PBEsol+DMFT at 600 K run on cubic HfW3N4 (space group Pm-3m) finished: magnetic ions' share of the states at the poorer edge of the gap by DMFT, taken as 0 if there is no gap or a wide band sets it = 0.00 %
r2SCAN+rVV10 run on KCa2Br5 (space group Immm) finished: calculated least direct gap = 4.33 eV
hybrid DFT (HSE06) run on rhombohedral Sc2Se3 (scandium(III) selenide) (space group R-3m) finished: calculated band gap = 2.04 eV; vs experiment: Sc2Se3 (Fddd): band gap = 2.13 eV
hybrid DFT (HSE06) run on tetragonal Bi2CuO4 (copper bismuth oxide) (space group P4/ncc), Bi 4f7/2 level finished: binding energy from the valence band top = 155.67 eV